DFT results

* glassy Si0.71Al0.29OxNy (N/(N+O) = 0.65): r2SCAN+rVV10 (remark: a learned potential made the glass) density ρ 2.905 g/cc, Young's modulus E 184.234 GPa, mean coordination of the cations 4.060, mean bond distance 1.755 Å, ΔE_form -1.727 eV/atom
* delafossite YCuO2 (space group R-3m): r2SCAN meta-GGA density ρ 5.00 g/cc, decomposition energy (negative if stable) 21 meV per atom, E_coh 6.02 eV/atom
* Na2DyWO4(PO4) (space group Ibca, orthorhombic): r2SCAN meta-GGA density ρ 4.90 g/cc
* amorphous Si44Al36Y20 oxynitride with 20% N: r2SCAN+rVV10 (remark: a learned potential made the glass) density ρ 3.389 g/cc, Young's modulus E 121 GPa, mean coordination of the cations 4.60, mean bond distance 1.906 Å, ΔE_form -2.83 eV/atom
* NbNi2 (space group Immm, orthorhombic): r2SCAN meta-GGA density ρ 9.069 g/cc, average nearest-neighbor distance ⟨d_NN⟩ 2.570 Å, lattice parameter a 2.803 Å, b lattice parameter 3.487 Å, cell length c 7.877 Å, mean bond length at the Ni site for 12-fold coordination 2.631 Å
* FeAl2B2 (space group P4/mbm, tetragonal): r2SCAN meta-GGA density ρ 4.58 g/cc, decomposition energy (negative if stable) 68 meV per atom, E_coh 4.97 eV/atom, DOS at the Fermi level 0.30 per eV per atom
* Sr2HgGe (space group Fm-3m): r2SCAN meta-GGA density ρ 6.26 g/cc, decomposition energy (negative if stable) 3 meV per atom, E_coh 2.63 eV/atom
* In3GaP4 (space group P-43m, cubic): r2SCAN+rVV10 density ρ 4.07 g/cc, decomposition energy (negative if stable) 351 meV per atom, E_coh 3.19 eV/atom